Compound; Symmetry; Theory; Result
VHO; F-43m; DFT (r2SCAN); "Curie transition temperature 286 K; mean-field transition temperature TMF 358 K; θCW 358 K; spin wave (SW) bandwidth WSW 129 meV; spin stiffness D 165 meV Å²; exchange stiffness 5.3 pJ/m"
La5Sn3; P63/mcm; DFT (r2SCAN); "Curie transition temperature 304 K; mean-field transition temperature TMF 459 K; θCW 415 K; spin wave (SW) bandwidth WSW 901 meV"
Ba3Fe2TiO9; P-3m1; DFT (r2SCAN); "Curie transition temperature 346 K; mean-field transition temperature TMF 659 K; θCW 659 K; spin wave (SW) bandwidth WSW 187 meV"
CrThSe3; Pnma; DFT (r2SCAN); "Curie transition temperature 87 K; mean-field transition temperature TMF 130 K; θCW 130 K; spin wave (SW) bandwidth WSW 38 meV; spin stiffness D 52 meV Å²; exchange stiffness 0.70 pJ/m"
La4CuZnRh2O12; P-1; r²SCAN+U; "Curie transition temperature 56 K; mean-field transition temperature TMF 82 K; θCW 77 K; spin wave (SW) bandwidth WSW 86 meV; spin stiffness D 130 meV Å²; exchange stiffness 0.63 pJ/m"
ordered YMg0.5Zn0.5; P4/mmm; DFT (r2SCAN); "Curie transition temperature 16 K; mean-field transition temperature TMF 20 K; θCW 20 K; spin wave (SW) bandwidth WSW 138 meV"
LuNi2O4; Fd-3m; DFT (r2SCAN); "Curie transition temperature 214 K; mean-field transition temperature TMF 264 K; θCW 264 K; spin wave (SW) bandwidth WSW 131 meV"
Pd4Au; Immm; DFT (r2SCAN); "Curie transition temperature 252 K; mean-field transition temperature TMF 313 K; θCW 313 K; spin wave (SW) bandwidth WSW 676 meV"